Calculated properties

Ba2SrIr [Immm] / PBEsol+DMFT at 600 K with a fixed double counting / spectral weight on magnetic ions normalised to the total at the poorer edge of the DMFT energy gap, assigned 0 if there is no gap or a broad band sets it 0.00 % / electronic heat capacity coefficient by DMFT 7.2 mJ/(mol K²)
nickel orthotellurate (Ni3TeO6) [R3] / r²SCAN+U / vibrational contribution to the entropy at 50 K 6 J/(mol K) / vibrational contribution to the entropy at 100 K 32 J/(mol K) / vibrational contribution to the entropy at 200 K 104 J/(mol K) / vibrational contribution to the entropy at 298 K 170 J/(mol K) / vibrational contribution to the entropy at 600 K 319 J/(mol K) / vibrational contribution to the entropy at 1000 K 440 J/(mol K)
Sr2ZnN2 [I4/mmm] / first-order quasi-harmonic phonons in HSE06 (with r²SCAN's k-mesh correction) / α_L (directional avg., 300 K, HSE06) 12.1 ×10⁻⁶ K⁻¹ / HSE06 average coefficient of linear thermal expansion between 300 and 1000 K 13.1 ×10⁻⁶ K⁻¹ / mode-averaged Gruneisen parameter ⟨γ⟩ from HSE06 at T = 300 K 1.33 / HSE06 thermal pressure coefficient at 300 K 2.49 MPa/K / B_Reuss at 300 K from HSE06 66.3 GPa / specific heat at constant pressure at 300 K calculated with HSE06 109.5 J/(mol K)
Sc2Ge5 [Pmmn] / PET-MAD, harmonic, at constant volume, on a structure that the potential relaxed and DFT didn't / constant-volume heat capacity C_V at 298 K (MLIP, harmonic approximation) 165.2 J/(mol K)
PtZrVTe6 [Cm] / PBEsol+DMFT / electronic specific-heat coefficient γ 80.235 mJ/(mol K²)
LaPd6Si4 [P-6m2] / r²SCAN / energy above the convex hull 19 meV/atom / E_coh 5.08 eV per atom / DOS(E_F) 0.40 per eV per atom / band value of the electronic specific heat coefficient 10.3 mJ/(mol K²) / density ρ 8.52 g cm⁻³
Tl2Po5 [C2/m] / r²SCAN+rVV10 / energy above the convex hull 38 meV/atom / E_coh 2.51 eV per atom / DOS(E_F) 0.40 per eV per atom / band value of the electronic specific heat coefficient 6.65 mJ/(mol K²) / density ρ 9.26 g cm⁻³ / SOC-corrected formation energy -0.036 eV per atom
ordered Nb0.5Ta0.5GeSb [P4mm] / PBEsol+DMFT / electronic specific-heat coefficient γ 2.187 mJ/(mol K²)
NbPtSi(010) [Pnma], d_slab = 9.5 Å / PBEsol+DMFT / electronic specific-heat coefficient γ 6.885 mJ/(mol K²)
ZrAg4 [Pnma] / r²SCAN / energy above the convex hull 14 meV/atom / E_coh 3.47 eV per atom / DOS(E_F) 0.43 per eV per atom / band value of the electronic specific heat coefficient 5.10 mJ/(mol K²) / density ρ 9.64 g cm⁻³
Pd7Cu [Fm-3m] / PBEsol+DMFT / electronic specific-heat coefficient γ 45.488 mJ/(mol K²)
Ti2VSb [Ama2] / r²SCAN / energy above the convex hull 47 meV/atom / E_coh 4.51 eV per atom / DOS(E_F) 1.02 per eV per atom / band value of the electronic specific heat coefficient 9.64 mJ/(mol K²) / density ρ 6.58 g cm⁻³ / SOC-corrected formation energy -0.365 eV per atom
YCuZnIn [F-43m] / r²SCAN / energy above the convex hull 93 meV/atom / E_coh 3.34 eV per atom / DOS(E_F) 0.26 per eV per atom / band value of the electronic specific heat coefficient 2.44 mJ/(mol K²) / density ρ 7.39 g cm⁻³
Sc2CuSe [Cmcm] / r²SCAN / energy above the convex hull 18 meV/atom / E_coh 4.65 eV per atom / DOS(E_F) 0.53 per eV per atom / band value of the electronic specific heat coefficient 5.04 mJ/(mol K²) / density ρ 5.05 g cm⁻³
BaAgAl6 [P4/mmm] / r²SCAN / energy above the convex hull 9 meV/atom / E_coh 3.50 eV per atom / DOS(E_F) 0.29 per eV per atom / band value of the electronic specific heat coefficient 5.36 mJ/(mol K²) / density ρ 3.93 g cm⁻³
Ag3SnCl8 [C222] / r²SCAN+rVV10 / isochoric heat capacity C_V at T = 50 K 121 J/(mol K) / isochoric heat capacity C_V at T = 100 K 209 J/(mol K) / isochoric heat capacity C_V at T = 200 K 269 J/(mol K) / isochoric heat capacity C_V at T = 298 K 284 J/(mol K) / isochoric heat capacity C_V at T = 600 K 295 J/(mol K) / isochoric heat capacity C_V at T = 1000 K 298 J/(mol K)
Hf2MnOs3 [R-3m], with the lattice vectors of Hf2MnFe3 / PBEsol+DMFT / electronic specific-heat coefficient γ 16.176 mJ/(mol K²)
Ca2RhAg [P4/mmm] / r²SCAN / energy above the convex hull 73 meV/atom / E_coh 3.40 eV per atom / DOS(E_F) 0.32 per eV per atom / band value of the electronic specific heat coefficient 3.04 mJ/(mol K²) / density ρ 5.50 g cm⁻³
V3Ir2Pt3 [Immm] / r²SCAN / energy above the convex hull 60 meV/atom / E_coh 6.22 eV per atom / DOS(E_F) 0.63 per eV per atom / band value of the electronic specific heat coefficient 11.84 mJ/(mol K²) / density ρ 16.3 g cm⁻³ / SOC-corrected formation energy -0.554 eV per atom
TaTiSi [P4/nmm] / PBEsol+DMFT / electronic specific-heat coefficient γ 4.479 mJ/(mol K²)
BaAg2In2 [I4/mmm] / r²SCAN / energy above the convex hull 53 meV/atom / E_coh 2.86 eV per atom / DOS(E_F) 0.56 per eV per atom / band value of the electronic specific heat coefficient 6.55 mJ/(mol K²) / density ρ 7.16 g cm⁻³
PtSO4 [P42/m] / r²SCAN / vibrational contribution to the entropy at 50 K 10.8 J/(mol K) / vibrational contribution to the entropy at 100 K 30.6 J/(mol K) / vibrational contribution to the entropy at 200 K 69.0 J/(mol K) / vibrational contribution to the entropy at 298 K 102.0 J/(mol K) / vibrational contribution to the entropy at 600 K 181.2 J/(mol K) / vibrational contribution to the entropy at 1000 K 250.2 J/(mol K)
Ti2InC [P63/mmc] / PBEsol+DMFT / electronic specific-heat coefficient γ 3.132 mJ/(mol K²)
Lu3Ni6Si2 [Im-3m] / r²SCAN / isochoric heat capacity C_V at T = 50 K 67 J/(mol K) / isochoric heat capacity C_V at T = 100 K 162 J/(mol K) / isochoric heat capacity C_V at T = 200 K 233 J/(mol K) / isochoric heat capacity C_V at T = 298 K 254 J/(mol K) / isochoric heat capacity C_V at T = 600 K 270 J/(mol K) / isochoric heat capacity C_V at T = 1000 K 273 J/(mol K)